## CdSb2 [I4122], at 300 K
r²SCAN+rVV10 results
phonon frequency at which cumulative κ_lat reaches 50% of the total: 24 cm⁻¹
phonon frequency at which cumulative κ_lat reaches 90% of the total: 67 cm⁻¹

## ZnAs2O4 [#135], 600 K
r²SCAN results
phonon frequency at which cumulative κ_lat reaches 50% of the total: 48 cm⁻¹
phonon frequency at which cumulative κ_lat reaches 90% of the total: 422 cm⁻¹

## PtSe2O5 [C2/c], at 600 K
r²SCAN+rVV10 results
phonon frequency at which cumulative κ_lat reaches 50% of the total: 38 cm⁻¹
phonon frequency at which cumulative κ_lat reaches 90% of the total: 179 cm⁻¹

## Bi3SbTe6 [#166], 300 K
r²SCAN+rVV10 results
phonon frequency at which cumulative κ_lat reaches 50% of the total: 21 cm⁻¹
phonon frequency at which cumulative κ_lat reaches 90% of the total: 60 cm⁻¹

## LiZnP [F-43m], at 300 K
r²SCAN results
phonon frequency at which cumulative κ_lat reaches 50% of the total: 59 cm⁻¹
phonon frequency at which cumulative κ_lat reaches 90% of the total: 100 cm⁻¹

## CdAsP [#24], 300 K
r²SCAN results
phonon frequency at which cumulative κ_lat reaches 50% of the total: 30 cm⁻¹
phonon frequency at which cumulative κ_lat reaches 90% of the total: 95 cm⁻¹

## PrInO3 perovskite, 600 K
r²SCAN results
phonon frequency at which cumulative κ_lat reaches 50% of the total: 56 cm⁻¹
phonon frequency at which cumulative κ_lat reaches 90% of the total: 301 cm⁻¹

## Ca4SbAsO [#107], 300 K
r²SCAN results
phonon frequency at which cumulative κ_lat reaches 50% of the total: 57 cm⁻¹
phonon frequency at which cumulative κ_lat reaches 90% of the total: 204 cm⁻¹

## OsGa3 [#136], 600 K
r²SCAN results
phonon frequency at which cumulative κ_lat reaches 50% of the total: 49 cm⁻¹
phonon frequency at which cumulative κ_lat reaches 90% of the total: 117 cm⁻¹

## La2O3 [#167], 600 K
r²SCAN results
phonon frequency at which cumulative κ_lat reaches 50% of the total: 49 cm⁻¹
phonon frequency at which cumulative κ_lat reaches 90% of the total: 142 cm⁻¹

## SrMoO4 [#14], 300 K
r²SCAN results
phonon frequency at which cumulative κ_lat reaches 50% of the total: 58 cm⁻¹
phonon frequency at which cumulative κ_lat reaches 90% of the total: 324 cm⁻¹

## BaHfN2 [#129], 600 K
r²SCAN results
phonon frequency at which cumulative κ_lat reaches 50% of the total: 78 cm⁻¹
phonon frequency at which cumulative κ_lat reaches 90% of the total: 451 cm⁻¹